{"compound": "Bi1 Cu1 Rb5 Sb1", "space_group": "No. 160", "method": "HSE", "unit cell volume (hexagonal axes, 24 atoms) [Å³]": 998.8}
{"compound": "In", "space_group": "Im-3m", "method": "r²SCAN", "unit cell volume [Å³]": 53.21, "number of atoms in the cell": 2}
{"compound": "Al1 N2 Sc1", "space_group": "No. 160", "method": "SevenNet-0+D3(BJ) (machine-learned potential)", "unit cell volume (hexagonal axes) [Å³]": 146.6, "number of formula units Z": 3}
{"compound": "Ir3 Pb4", "space_group": "No. 166", "method": "r²SCAN", "unit cell volume (hexagonal axes, Z = 3) [Å³]": 474.9, "volume per atom [Å³]": 22.61}
{"compound": "In2 P1 Sb1", "space_group": "No. 115", "method": "GGA-PBEsol", "unit cell volume [Å³]": 118.5, "number of atoms in the cell": 4}
{"compound": "LuAuOS", "space_group": "Cmme", "method": "LDA", "unit cell volume [Å³]": 258.3, "number of atoms in the cell": 16}
{"compound": "Al1 B3 In1 N5", "space_group": "No. 8", "method": "GGA-PBEsol", "unit cell volume [Å³]": 164.0, "number of atoms in the cell": 20}
{"compound": "Mo1 Sn1 W6", "space_group": "No. 200", "method": "MS1", "unit cell volume (8 atoms) [Å³]": 130.1, "volume per atom [Å³]": 16.27}
{"compound": "Ca1 O32 Sr23 Zr4", "space_group": "No. 65", "method": "r2SCAN0", "unit cell volume [Å³]": 2048, "number of formula units Z": 2, "volume per atom [Å³]": 17.07}
{"compound": "Al1 As1 In1 Sb1", "space_group": "No. 160", "method": "revPBE", "unit cell volume (hexagonal axes) [Å³]": 363.2, "number of formula units Z": 3, "volume per atom [Å³]": 30.27}
{"compound": "Ni1 P4 Pd1", "space_group": "No. 14", "method": "r²SCAN", "unit cell volume (12 atoms) [Å³]": 190.6}
{"compound": "Ga1 Ni1 Rh1 Zn1", "space_group": "No. 47", "method": "r²SCAN", "unit cell volume [Å³]": 50.68, "number of formula units Z": 1, "volume per atom [Å³]": 12.67}
{"compound": "GaAlBSb3", "space_group": "Cm", "method": "HSE", "unit cell volume (Z = 2) [Å³]": 299.6}
{"compound": "Al1 Ir1 Mn1 Ta1", "space_group": "No. 216", "method": "LAK", "unit cell volume [Å³]": 230.5, "number of atoms in the cell": 16, "volume per atom [Å³]": 14.41}
{"compound": "rock-salt NbC", "method": "SCAN", "unit cell volume (Z = 4) [Å³]": 91.10}
{"compound": "Al1 B2 Fe5 Ti2", "space_group": "No. 127", "method": "r²SCAN", "unit cell volume (Z = 2) [Å³]": 215.0}
{"compound": "3R-InCuO2", "method": "MACE-MPA-0 (machine-learned potential)", "unit cell volume (hexagonal axes, 12 atoms) [Å³]": 172.8, "volume per atom [Å³]": 14.40}
{"compound": "Ca1 O2", "space_group": "No. 33", "method": "r²SCAN", "unit cell volume [Å³]": 150.1, "number of atoms in the cell": 12, "volume per atom [Å³]": 12.51}
{"compound": "Ge1 Si1 Ta1", "space_group": "No. 153", "method": "r²SCAN", "unit cell volume [Å³]": 136.9, "number of atoms in the cell": 9}
{"compound": "S4 Ta1 Y1", "space_group": "No. 10", "method": "rVV10", "unit cell volume (6 atoms) [Å³]": 139.8}
{"compound": "Ni1 O2 Sr1", "space_group": "No. 63", "method": "r²SCAN", "unit cell volume (Z = 4) [Å³]": 220.8, "volume per atom [Å³]": 13.80}
{"compound": "Ni3 Pd1 Pt2 Si3", "space_group": "No. 38", "method": "SevenNet-l3i5 (machine-learned potential)", "unit cell volume (Z = 2) [Å³]": 240.3}
{"compound": "SrPbTeO6", "space_group": "P312", "method": "MACE-MPA-0+D3(BJ) (machine-learned potential)", "unit cell volume (9 atoms) [Å³]": 140.4}
{"compound": "C1 N4 Ti5", "space_group": "No. 87", "method": "GFN1-xTB (tight binding)", "unit cell volume [Å³]": 186.7, "number of formula units Z": 2, "volume per atom [Å³]": 9.335}
{"compound": "F4 Sn1", "space_group": "No. 139", "method": "GGA-PBEsol", "unit cell volume [Å³]": 137.7, "number of formula units Z": 2, "volume per atom [Å³]": 13.77}
{"compound": "Al7As4Sb3", "space_group": "R3", "method": "SevenNet-l3i5 (machine-learned potential)", "unit cell volume (hexagonal axes) [Å³]": 1121, "number of formula units Z": 3, "volume per atom [Å³]": 26.70}
{"compound": "B1 Sc2 Si2", "space_group": "No. 63", "method": "r²SCAN", "unit cell volume (Z = 4) [Å³]": 302.4, "volume per atom [Å³]": 15.12}
{"compound": "Mg1 Se3 Sn3 Te1", "space_group": "No. 25", "method": "SCAN", "unit cell volume (8 atoms) [Å³]": 218.7}
{"compound": "As2 Ir2 U1", "space_group": "No. 129", "method": "GGA-PBE", "unit cell volume [Å³]": 181.2, "number of atoms in the cell": 10}
{"compound": "Ru4 Sc3 W1", "space_group": "No. 123", "method": "optB86b-vdW", "unit cell volume [Å³]": 126.5, "number of formula units Z": 1}
{"compound": "B19 TiAu", "method": "LDA", "unit cell volume (Z = 2) [Å³]": 63.17}
{"compound": "Ba1 Mn3 Se4", "space_group": "No. 215", "method": "r²SCAN", "unit cell volume [Å³]": 236.6, "number of atoms in the cell": 8, "volume per atom [Å³]": 29.58}